We ran DFT (PBEsol) on Sc2Se2Te (Immm) and found that its volume is 26 Å³/atom.

When a silicon vacancy in AlLiSi2O6 (C2/c) is calculated with r2SCAN with HSE06 band edges (remark: further charges may be stable), the transition level above valence band (-3/-4) is 3.99 eV and the transition level below conduction band (-3/-4) is 3.55 eV.

We ran r2SCAN meta-GGA on Ni14FeP (P4/mmm) and found that its plasma frequency is 3.97 eV, its rms Fermi velocity is 2.37 ×10⁵ m/s, its resistivity times mean free path is 10.4 ×10⁻¹⁶ Ω m², its lowest plasma frequency is 3.97 eV, its highest plasma frequency is 3.98 eV and its resistivity times mean free path along best axis is 10.1 ×10⁻¹⁶ Ω m².

When Pd4Ca2GeSi3 (P-4m2) is calculated with r2SCAN meta-GGA, the width of hyperbolic range is 0.00 eV and the mean interband ε2 from 800 to 2500 nm is 40.

When Ti4RuBi2 (I4/mcm) is calculated with r2SCAN meta-GGA, the states at Fermi level with spin-orbit coupling is 0.49 per eV per atom.

We ran r2SCAN+D3(BJ) on Zr3Mg (I4/mmm) ((001) biaxial strain, ε = +0.75%) (remark: doubtful: the average over energy may be far from the value at the Fermi level itself, and can even change the other way) and found that its density of states within about 0.2 eV of the Fermi level is 0.757 states/eV per atom.

When Sr4Sb2O (I4mm) is calculated with SevenNet-0+D3(BJ) (machine-learned potential) (remark: doubtful; without LO-TO splitting), the top optical phonon is 297 cm-1.

When AlInZnS4 (I-4) is calculated with r2SCAN meta-GGA, the field gradient Vzz (Zn) is -0.79 ×10²¹ V/m², the field gradient's asymmetry (Zn) is 0.00, the quadrupole coupling size (Zn) is 2.32 MHz, the highest NQR line (Zn) is 0.697 MHz, the field gradient Vzz (In) is 3.33 ×10²¹ V/m² and the field gradient's asymmetry (In) is 0.00.

We ran r2SCAN+rVV10 on TaB(001)/CuAl(11-2) and found that its work of separation is 4.01 J/m², its shortest distance across is 2.13 Å and its contact potential is -0.67 eV.

When Al on Si's site in kyanite (Al2SiO5) (P-1) (site 2i at 0.31 0.29 0.67) is calculated with r2SCAN with HSE06 band edges (remark: further charges may be stable), the emission width at 300 K (electron capture at charge 0) is 0.85 eV.

We ran r2SCAN meta-GGA on the (11-2) face of Ba2CaB2O6 (C2/m) (terminated by O over O and Ba, from the bulk band edges) and found that its surface electron affinity is 0.0 eV.

When U3CeK3S8 (R-3m) is calculated with r2SCAN+rVV10, the states at the Fermi level is 0.32 per eV per atom.

We ran r2SCAN meta-GGA on Bi4Ti3O12 (I4/mmm) and found that its electron mass (in the ab plane) is 0.64 m_e and its electron mass (along c) is 10 m_e.

We ran r2SCAN+U on NbMnCa2O6 (P21/c) and found that its volume is 12 Å³/atom.

We ran r2SCAN meta-GGA on Pt7Rh4W (P-1) and found that its resistivity times mean free path along worst axis is 10.0 ×10⁻¹⁶ Ω m².

When In5Au4Ca (C2/m) is calculated with r2SCAN meta-GGA, the width of hyperbolic range is 0.00 eV and the mean interband ε2 from 800 to 2500 nm is 59.

When Zn10Cu2Sr (Fmmm) is calculated with r2SCAN meta-GGA, the energy of formation is -0.1 eV/atom.

We ran r2SCAN with HSE06 band edges on a native magnesium interstitial in alpha-magnesium pyrovanadate (remark: further charges may be stable) and found that its transition level above valence band (+2/+1) is 2.69 eV, its transition level below conduction band (+2/+1) is 2.09 eV, its transition level above valence band (+1/0) is 3.49 eV and its transition level below conduction band (+1/0) is 1.30 eV.

When ternary skutterudite Co2Ge3Te3 is calculated with rev-vdW-DF2, the energy of formation is -0.2 eV/atom.

We ran MPB, on r2SCAN+rVV10 with the gap of HSE06 on barium copper tin sulfide (BaCu2SnS4) (P3121) and found that its shortest wavelength at which a waveguide's dispersion is anomalous is 1071 nm.

When Co3NbTi2 (Imma) is calculated with r2SCAN meta-GGA, the Curie temperature is 526 K, the mean field temperature is 635 K, the Curie Weiss temperature is 629 K and the magnon bandwidth is 422 meV.

When MgMnVP2O8F2 (P1) is calculated with r2SCAN+U, the elastic constant (C45) is 7.1 GPa, the elastic constant (C46) is -9.7 GPa and the elastic constant (C56) is -11.1 GPa.

When holes in Y2VO4(PO4) (I-4m2) is calculated with r2SCAN + SOC, the Seebeck coefficient at 900 K (doping 1e+18 per cm³) is 867 μV/K, the Seebeck coefficient at 900 K (doping 1e+19 per cm³) is 668 μV/K, the Seebeck coefficient at 900 K (doping 1e+20 per cm³) is 470 μV/K and the Seebeck coefficient at 900 K (doping 1e+21 per cm³) is 276 μV/K.

We ran MS0 on beta-beryllium monoxide (-2% uniaxial strain parallel to [110]) and found that its energy relative to the unstrained cell is 3.454 meV/atom and its uniaxial stress, positive in tension is -7.376 GPa.

When Nb on Ga's site in GaNbO4 (C2/m) is calculated with r2SCAN with HSE06 band edges (remark: further charges may be stable), the unpaired electrons (charge +2) is 0.00, the unpaired electrons (charge +1) is 1, the unpaired electrons (charge 0) is 2 and the unpaired electrons (charge -1) is 1.

We ran r2SCAN meta-GGA on SnZnHfMg (Pmmm) and found that its energy of formation is -0.2 eV/atom.

We ran r2SCAN meta-GGA on InNiTh (P-62m) and found that its quadrupole coupling size (In) is 111 MHz and its highest NQR line (In) is 18.1 MHz.

We ran r2SCAN meta-GGA on HfNiPdZn (I-4m2) and found that its states at Fermi level with spin-orbit coupling is 0.36 per eV per atom.

When a sheet of CrCu2Se4 (P-42m) (2 ML) is calculated with r2SCAN+rVV10, the cleavage energy is 0.3 J/m2.

We ran HISS+SOC on WMo3O12 (P1) ((001) biaxial strain, ε = -1.5%) and found that its theoretical smallest direct gap is 3.606 eV, its energy relative to the unstrained cell is 1.315 meV/atom and its mean in-plane stress, positive in tension is -1.088 GPa.

When delta′-dititanium nitride (I41/amd) is calculated with r2SCAN meta-GGA, the resistivity at 300 K of a square wire 8 nm wide in r2SCAN, with any correction for spin-orbit coupling is 50.6 μΩ cm, the Drude lifetime of the electrons at 300 K in r2SCAN, with any correction for spin-orbit coupling is 13.4 fs, the phonon-limited resistivity at 77 K by Ziman's formula in r2SCAN, with any correction for spin-orbit coupling is 3.97 μΩ cm, the plasma energy in r2SCAN, with any correction for spin-orbit coupling is 3.09 eV, the rise of the phonon-limited resistivity with temperature at 300 K is 0.418 % per K and the ratio of the highest to the lowest resistivity by direction in r2SCAN, with any correction for spin-orbit coupling is 1.30.

We ran r2SCAN meta-GGA on K2Mg3SiP4 (C222) and found that its mean Bader basin volume (K) is 23.5 Å³, its mean Bader basin volume (Mg) is 6.3 Å³, its mean Bader basin volume (Si) is 10.9 Å³ and its mean Bader basin volume (P) is 41.4 Å³.